Computed values

According to DFT-r2SCAN, monoclinic SrGe₃S₄ [Pm] has an electron density-of-states effective mass of 0.57 m_e, a N_c at room temperature of 1.1e+19 cm⁻³, an energy separation between the two lowest conduction bands of 0.60 eV, a hole mass of 1.1 m_e, a m_h* (DOS) of 1.8 m_e and an effective valence band density of states (300 K) of 6.2e+19 cm⁻³. At the DFT-r2SCAN level, monoclinic samarium hydroxide sulfate [P2₁/c] shows an electron density-of-states effective mass of 2.4 m_e, a N_c at room temperature of 9.1e+19 cm⁻³, an energy separation between the two lowest conduction bands of 0.00 eV, a hole mass of 3.5 m_e, a m_h* (DOS) of 6.6 m_e and an effective valence band density of states (300 K) of 4.2e+20 cm⁻³. According to r2SCAN+U+rVV10, tetragonal MnCs₂Br₅ [P4/mmm] has an electron density-of-states effective mass of 9.7 m_e, a N_c at room temperature of 7.6e+20 cm⁻³, an energy difference from the first conduction band to the next with the same spin of 2.73 eV, a hole mass of 1.2 m_e, a m_h* (DOS) of 2.7 m_e and an effective valence band density of states (300 K) of 1.1e+20 cm⁻³. According to DFT-r2SCAN, CaTiOsO6 [C2] has an electron density-of-states effective mass of 8.5 m_e, a N_c at room temperature of 6.2e+20 cm⁻³, an energy difference from the first conduction band to the next with the same spin of 0.01 eV, a hole mass of 48 m_e, a m_h* (DOS) of 19 m_e and an effective valence band density of states (300 K) of 2.1e+21 cm⁻³. At the r2SCAN+rVV10 level, rhombohedral InYBa₃S₆ [R3̄c] shows an electron density-of-states effective mass of 0.71 m_e, a N_c at room temperature of 1.5e+19 cm⁻³, an energy separation between the two lowest conduction bands of 0.19 eV, a hole mass of 1.7 m_e, a m_h* (DOS) of 4.5 m_e and an effective valence band density of states (300 K) of 2.4e+20 cm⁻³. At the DFT-r2SCAN level, Ba3Bi(BO3)3 [R-3] shows an electron density-of-states effective mass of 4.5 m_e, a N_c at room temperature of 2.4e+20 cm⁻³, an energy separation between the two lowest conduction bands of 0.36 eV, a hole mass of 8.7 m_e, a m_h* (DOS) of 8.3 m_e and an effective valence band density of states (300 K) of 6e+20 cm⁻³. At the DFT-r2SCAN level, orthorhombic Bi₂BaO₆ [Fddd] shows an electron density-of-states effective mass of 0.47 m_e, a N_c at room temperature of 8.1e+18 cm⁻³, an energy separation between the two lowest conduction bands of 1.07 eV, a hole mass of 2.9 m_e, a m_h* (DOS) of 3.2 m_e and an effective valence band density of states (300 K) of 1.5e+20 cm⁻³. According to DFT-r2SCAN, orthorhombic SnGd₂S₅ [Pbam] has an electron density-of-states effective mass of 0.25 m_e, a N_c at room temperature of 3.1e+18 cm⁻³, an energy difference from the first conduction band to the next with the same spin of 1.06 eV, a hole mass of 1.0 m_e, a m_h* (DOS) of 1.6 m_e and an effective valence band density of states (300 K) of 5e+19 cm⁻³. According to DFT-r2SCAN, cubic UPa₃Cs₄O₁₂ [Im3̄m] has an electron density-of-states effective mass of 20 m_e, a N_c at room temperature of 2.3e+21 cm⁻³, an energy difference from the first conduction band to the next with the same spin of 0.00 eV, an opposite-spin CB edge relative to the overall CB minimum of 0.01 eV, a m_h* (DOS) of 11 m_e and an effective valence band density of states (300 K) of 9.1e+20 cm⁻³. At the DFT-r2SCAN level, monoclinic NiCu₂GeS₄ [C2] shows an electron density-of-states effective mass of 3.3 m_e, a N_c at room temperature of 1.5e+20 cm⁻³, an energy difference from the first conduction band to the next with the same spin of 0.01 eV, a hole mass of 1.6 m_e, a m_h* (DOS) of 2.0 m_e and an effective valence band density of states (300 K) of 7.1e+19 cm⁻³. At the r2SCAN+rVV10 level, Ag2CuBr2Cl [Cmc21] shows an electron density-of-states effective mass of 0.34 m_e, a N_c at room temperature of 4.9e+18 cm⁻³, an energy separation between the two lowest conduction bands of 1.85 eV, a hole mass of 4.0 m_e, a m_h* (DOS) of 6.8 m_e and an effective valence band density of states (300 K) of 4.4e+20 cm⁻³. At the DFT-r2SCAN level, monoclinic NpP₂ClO₈ [C2/m] shows an electron density-of-states effective mass of 14 m_e, a N_c at room temperature of 1.4e+21 cm⁻³, an energy difference from the first conduction band to the next with the same spin of 0.04 eV, a hole mass of 5.8 m_e, a m_h* (DOS) of 6.8 m_e and an effective valence band density of states (300 K) of 4.4e+20 cm⁻³.